Simulation summary

| crystal | symmetry | functional | max. EO coefficient r_ij [pm/V] | largest EO figure of merit n³r [pm/V] | max. EO figure of merit n³r/ε_r (ε_r parallel to the field) [pm/V] |
|---|---|---|---|---|---|
| P₂PdS₆ | C2 | r2SCAN and r2SCAN+rVV10 | 4.66 | 226 | 15.4 |
| melilite-type Ba₂Ge₂OS₆Zn | - | DFT (r2SCAN) | 0.89 | 8.19 | 0.96 |
| La(HCO₂)₃ (lanthanum formate) | R3m | DFT (r2SCAN) | 3.94 | 19.6 | 2.43 |
| ordered MgTe₀.₅S₀.₅ | R3m | r2SCAN and r2SCAN+rVV10 | 0.79 | 7.61 | 1.08 |
| Ca2MgP2 | Cmc21 | DFT (r2SCAN) | 1.59 | 30.0 | 2.08 |
| ordered Mg₀.₇₅Zn₀.₂₅O | Cm | DFT (r2SCAN) | 3.38 | 18.7 | 2.60 |